Simulation summary

| crystal | space group | functional | unit cell volume (16 atoms) [Å³] |
|---|---|---|---|
| NaMg2GaTe4 | I-42m | r2SCAN+rVV10 | 535.0 |